First-principles data

a learned potential, harmonic, on a structure that the potential relaxed and DFT didn't run on CePdN (P4/nmm) finished: wavenumber of the lowest-lying q = 0 optical phonon computed with an ML potential (negative for an unstable mode) = 46 cm-1, MLIP highest zone-center phonon frequency without the non-analytical correction = 531 cm-1, lowest vibrational wavenumber among modes that double the unit cell (machine-learned force field, negative when imaginary) = -21 cm-1, largest imaginary phonon frequency from a machine-learning potential (given as negative, 0 if none) = -21 cm-1, maximum phonon frequency (machine-learning potential) = 663 cm-1
r²SCAN, of the electrons alone, at long wavelengths run on TlC4N3 (R-3c) finished: optical refractive index = 1.828, birefringence δ = 0.316
HSE06 hybrid DFT run on BaSrS4 (C2/m) finished: calculated direct band gap = 2.99 eV
r²SCAN+U run on CsCo2FeO6 (I-42d) finished: formation enthalpy = -1.18 eV/atom
r2SCAN meta-GGA run on Sn(TeO3)2 (Pc) finished: magnetization M = 0.00 μ_B/atom
r2SCAN meta-GGA run on InB3N4 (P-43m), biaxial ε_∥ = -0.75%, (001) plane finished: atomic volume = 8.0 Å³ per atom
r²SCAN+D4 run on UOBr4 (I4/m) finished: calculated VBM–CBM gap = 1.12 eV
r2SCAN meta-GGA run on TlPb2Ta3O10 (P4/mmm) finished: ε_elec from r2SCAN = 5.14
DFT (PBE) run on Cs4HfSe4 (P-43m), non-spin-polarized finished: crystal density = 4.27 g/cc, cohesive energy E_c = 3.46 eV/atom
DFT (PBEsol) run on NbAl5 (P6322) finished: atomic volume = 16.0 Å³ per atom
DFT (PBEsol) run on EuAl(BO3)2 (R-3) finished: ΔE(f → empty bands) in the Hubbard-I limit = 8.8 eV
EAM (force field) run on MoCoAgCu (F-43m) finished: lowest optical-branch frequency at the BZ center (negative for an imaginary mode) = 170.1 cm-1
r2SCAN meta-GGA run on Ca3Os2Ga2Si4 (Immm) finished: crystal density = 5.89 g/cc, cohesive energy E_c = 4.80 eV/atom, D(E_F) = 0.39 per eV per atom
r2SCAN meta-GGA run on Pt2ZnAl (I4/mmm) finished: modulus of rigidity (G) = 79 GPa, modulus of elasticity in tension = 211 GPa
r²SCAN+rVV10 run on KCu3I4 (I222) finished: crystal density = 4.85 g/cc, cohesive energy E_c = 2.88 eV/atom
r2SCAN meta-GGA run on NaLiZnO2 (C2/m) finished: ε_elec from r2SCAN = 3.20
vdW-DF-C09 run on ZrTiS4 (P-3m1), neutral Zr vacancy, supercell size: 24 atoms (remark: doubtful: the moment doesn't fit the electron count, so bands are partly filled on this k-mesh) finished: calculated electronic gap between occupied and empty levels = 0.000 eV
HSE06 hybrid DFT run on LiTl4GaO4 (I-4) finished: calculated direct band gap = 2.30 eV
DFT (PBEsol) run on calcite-type cadmium(II) carbonate finished: calculated smallest direct gap = 3.694 eV
DFT-LDA run on PdAsS (P213) finished: formation enthalpy = -0.49 eV/atom
G₀W₀@r²SCAN (with r²SCAN's spin-orbit coupling added) run on LiZn2AlS4 (Pmn21) finished: calculated min. direct gap (G0W0, incl. SOC) = 4.75 eV, calculated difference between the direct and fundamental band gaps (G0W0+SOC) = 0.00 eV
r2SCAN meta-GGA run on TlInMo2O8 (P-3m1) finished: formation enthalpy = -1.95 eV/atom
r²SCAN+rVV10 run on rubidium lead tribromide (R-3) finished: magnetization M = 0.00 μ_B/atom
HSE06 hybrid DFT run on LiScS2 (Cm) finished: calculated direct band gap = 1.94 eV